{"compound": "FrSbS2", "space_group": "C2/c", "method": "r²SCAN+rVV10", "hull distance [meV per atom]": 31, "crystal density [g/cm3]": 4.58, "ΔHf (incl. SOC) [eV/atom]": -0.826}
{"compound": "Cu3KS2", "space_group": "C2/m", "method": "r²SCAN", "hull distance [meV per atom]": 23, "cohesive energy Ec [eV/atom]": 3.65, "crystal density [g/cm3]": 4.58, "experiment": "density 4.46 g/cm³ (CsAg3S2 type, X-ray density, X-ray diffraction)"}